DFT (r2SCAN) predicts that Sr₂GaSi [#38] has a mean Bader charge (Sr) of 1.31 e, a mean Bader charge (Ga) of -1.09 e and a mean Bader charge (Si) of -1.53 e.

r2SCAN+rVV10 gives K₂Sc₂PuS₆ [#12] an electrons per atom (filled shells, S 3p) of 4.8 and a band centre from the valence band top (filled shells, S 3p) of -2.11 eV.

r2SCAN+rVV10 gives C10H18O4S2 [P21/c] a calculated least direct gap of 4.86 eV.

PBEsol+D3(BJ) gives C₈H₂₄Cl₂AuN₄O₈ [#2] a density of states within about 0.4 eV of the Fermi level of 0.060 states/eV per atom.